Computed values

Sr2ScTaO6 in P4/mmm; PBEsol; volume of the unit cell 131.5 Å³; number of atoms in the cell 10
LiSr6La2V3O16 in C2/m; r2SCAN+U; cell volume (Z = 2) 740.9 Å³
BaGa3Al in I4mm; HSE06; cell volume V (Z = 2) 228.4 Å³
ScPd3H in Pm-3m; r2SCAN; volume of the unit cell (Z = 1) 65.05 Å³
In4Ga3As7 in R3m; PBE; unit cell volume (hexagonal axes) 1139 Å³; number of formula units Z 3; volume per atom 27.12 Å³
orthorhombic BaTiO3; SevenNet-0+D3(BJ) (machine-learned potential); conventional cell volume 131.3 Å³; number of formula units Z 2; volume per atom 13.13 Å³
ZrGeSb in P4/nmm; mBEEF; volume of the conventional unit cell 124.0 Å³; number of formula units Z 2
YCl2 in P63/mmc; r2SCAN+D4; conventional cell volume 155.5 Å³; number of formula units Z 2; volume per atom 25.91 Å³
MgPd5Cd2 in I4/mmm; PET-MAD-S 1.6 (machine-learned potential); unit-cell volume 257.9 Å³; number of formula units Z 2
GaPO4 in Pbca; HSE06; cell volume (48 atoms) 746.9 Å³; volume per atom 15.56 Å³
SbVO4 in I-4m2; SevenNet-0 (machine-learned potential) (remark: not the ground state); volume of the conventional unit cell (Z = 2) 155.8 Å³
Li2PbWO6 in P4/m; r2SCAN+rVV10; cell volume V (Z = 1) 118.7 Å³
beta-Ti; rSCAN; volume of the unit cell 34.17 Å³; number of atoms in the cell 2; volume per atom 17.09 Å³
C3H10Cl2N2Pt in Pbcm; r2SCAN+rVV10; cell volume (72 atoms) 725.8 Å³
La2AlSi in Amm2; PET-OMAD-S (machine-learned potential); conventional cell volume (Z = 2) 212.1 Å³
Y2ZnIn in Fm-3m; CHGNet 0.3.0 (machine-learned potential); conventional cell volume (16 atoms) 402.2 Å³
CuPt-ordered InAlP2 in R3m; PBE; unit-cell volume (hexagonal axes) 282.0 Å³; number of formula units Z 3; volume per atom 23.50 Å³
La2TeSeS in P2/m; rVV10; unit cell volume (10 atoms) 341.3 Å³
Rb2InGaH4 in Amm2; PBEsol; conventional cell volume 338.9 Å³; number of formula units Z 2
Hf2S in P63/mmc; MACE-MPA-0 (machine-learned potential); cell volume 117.6 Å³; number of formula units Z 2
BaGa2PH2 in C2/m; r2SCAN; conventional cell volume 454.3 Å³; number of formula units Z 4; volume per atom 18.93 Å³
ZrO2 in Pnma; r2SCAN; unit cell volume (Z = 4) 136.8 Å³; volume per atom 11.40 Å³
ScGaO3 in R3c; r2SCAN; volume of the conventional unit cell (hexagonal axes, Z = 6) 317.9 Å³; volume per atom 10.60 Å³
Li2BaHfSi2O8 in P-3; HSE06; cell volume 163.7 Å³; number of formula units Z 1
KClF6 in R-3; r2SCAN+D3(BJ); unit cell volume (hexagonal axes) 329.4 Å³; number of formula units Z 3
Sr2Pd2Ag in C2/m; PET-OMAD-S (machine-learned potential); volume of the conventional unit cell 235.2 Å³; number of atoms in the cell 10
Heusler LiAg2Sn in Fm-3m; r2SCAN; conventional cell volume 289.9 Å³; number of atoms in the cell 16; volume per atom 18.12 Å³
SrCaCr2F10 in I4/mmm; PBE+U; unit cell volume 684.3 Å³; number of formula units Z 4; volume per atom 12.22 Å³
Y2CoGa8 in P4/mmm; PBE; cell volume (Z = 1) 200.9 Å³
Tl2Pb2S3 in C2/m; vdW-DF-cx; unit cell volume 393.9 Å³; number of atoms in the cell 14
Ba4Cd2BiAs3 in Cm; PBE0; volume of the unit cell 690.9 Å³; number of formula units Z 2
Ag3CuAl4 in Pmmm; r2SCAN; conventional cell volume 124.9 Å³; number of formula units Z 1